Calculated properties

Crystal & Space group & Functional & Result \\
\hline
F$_6$O$_6$Sb$_4$Zn$_3$ & I-43m, cubic & r²SCAN + SOC & SOC-induced valence-band spin splitting 0.00 meV; SOC-induced conduction-band spin splitting 3 meV \\
K$_2$Te$_2$Zn & Ibam, orthorhombic & r²SCAN + SOC & SOC-induced valence-band spin splitting 0.00 meV; k-linear spin-splitting coefficient of the valence band 0.00 eV Å; SOC-induced conduction-band spin splitting 0.00 meV; k-linear conduction-band spin-splitting coefficient 0.00 eV Å \\